Simulation summary

TaRuCo2 (space group P4/mmm) | DFT-LDA | volume of the unit cell: 48.85 Å³ | number of atoms in the cell: 4